First-principles data

## Fe2 Mn1 Ti3 (P4/mmm)
r2SCAN+rVV10 results
density of states within about 0.4 eV of the Fermi energy: 0.455 states/eV per atom
degree of spin polarisation around EF: -50.13 %
largest local magnetic moment (spin contribution): 1.466 μB

## Bi2 Ge2 Mn1 Pt7 (I4/mmm)
r2SCAN meta-GGA results
density of states within about 0.4 eV of the Fermi energy: 0.501 states/eV per atom
degree of spin polarisation around EF: 2.63 %
largest local magnetic moment (spin contribution): 4.126 μB